Simulation summary

NiAs-type CrTe in P63/mmc
functional: WC
total spin moment: 3.93 μB per formula unit